## TiO (titanium(II) oxide) (space group P-62m)
r2SCAN results
phonon energy ħω below which 50% of the resistivity ρ(77 K) arises: 20 meV